Computed values

compound; space group; theory; result
CoPtI4 (cobalt platinum iodide); P4_2/mcm; r2SCAN+U+rVV10; cell volume V (Z = 2) 483.6 Å³
Hf2ZrInC (hafnium zirconium indium carbide); P4/mmm; SG4; "cell volume V 90.45 Å³; number of formula units Z 1"
GeSiTi2Y2; P4mm; DFT-r2SCAN; "cell volume V 124.8 Å³; number of formula units Z 1; volume per atom 20.79 Å³"
Ba2MnIr3O12; R-3m; DFT-r2SCAN; "cell volume V (hexagonal axes) 728.5 Å³; number of atoms in the cell 54"
Fe2Pd4S3Se; Cm; DFT-r2SCAN; "cell volume V 293.7 Å³; number of formula units Z 2"
intermetallic Fe3Ni2; Immm; DFT-PBE; "cell volume V 114.8 Å³; number of formula units Z 2"
LaScO3 (lanthanum scandium oxide); P2/m; DFT-PBEsol; "cell volume V (10 atoms) 137.5 Å³; volume per atom 13.75 Å³"
Ba5Ge3 (barium germanide); I4/mcm; DFT-r2SCAN; "cell volume V (Z = 4) 1221 Å³; volume per atom 38.15 Å³"